Simulation summary

| Crystal | Space group | System | Method | Remark | Result |
|---|---|---|---|---|---|
| Sc3HfSi8 | Pmm2 | (102) surface | r2SCAN | - | E_surf 1.4 J/m² |
| Sr3CdIrO6 (strontium cadmium iridium oxide) | R-3c | temp. 300 K | r2SCAN | - | cubic anharmonic force as a percentage of the harmonic force at classical thermal displacements 15; four-phonon percentage of the total scattering rate of heat-carrying phonons 5; percentage of lattice thermal conductivity from wave-like tunnelling 10 |
| DyPtAs (dysprosium platinum arsenide) | P63/mmc | - | r2SCAN | - | interband ε2 at 0.5 eV 9.0; interband ε2 at 0.75 eV 37; interband ε2 at 1 eV 23; interband ε2 at 1.25 eV 18; interband ε2 at 1.5 eV 21; interband ε2 at 2 eV 14 |
| Ba2Au2Bi3 | C2/m | - | r2SCAN+rVV10 | - | bare intraband plasma frequency ħω_p 3.14 eV; smallest principal Drude plasma energy ħω_p 2.40 eV; lowest bulk plasmon energy 10.19 eV; −ε1/ε2 at 633 nm 0.15; solar absorptance of an opaque sample 44 %; visible light transmittance of a 10 nm film 28 % |
| ScTiO3 (scandium titanium oxide) | R-3 | - | r2SCAN+U | - | energy above hull (E_hull) 33 meV per atom; crystallographic density Dx 4.17 g/cm3 |
| trigonal BaZnO2(01-12) on top of tetragonal AgInS2(101) | - | - | r2SCAN+rVV10 | - | work of interfacial separation 1.26 J/m²; shortest interatomic distance across the interface 2.05 Å; interface dipole -1.75 eV |
| intermetallic Hf2In (10-13) surface | P63/mmc | - | r2SCAN | - | electron work function 3.9 eV |
| Cu2CdSiSeS3 | Cm | N_Se center | HSE06 | further charges may be stable | E(0/−1) - E_VBM 0.50 eV; E_CBM - E(0/−1) 1.59 eV |
| C4H6HgN8 | I41/a | - | r2SCAN+rVV10 | - | energy above hull (E_hull) 317 meV per atom; atomisation energy per atom 4.29 eV/atom; crystallographic density Dx 3.00 g/cm3; ΔHf (incl. SOC) 0.130 eV/atom |
| MgBe2Te3 (magnesium beryllium telluride) | Cc | Mg_i center | r2SCAN+rVV10 with HSE06 band edges | - | E(+2/+1) - E_VBM 2.00 eV; E_CBM - E(+2/+1) 0.76 eV |
| LiSr3MoO6 (lithium strontium molybdenum oxide) | C2/c | - | r2SCAN+U | - | opposite-spin valence band edge below the VBM 1.60 eV; absolute difference between majority- and minority-spin CBM energies 0.50 eV |
| Mg2Cd3SSe4 | Imm2 | - | PBEsol | - | polycrystalline transverse sound velocity 1.843 km/s; Debye temperature derived from elastic moduli 207.0 K |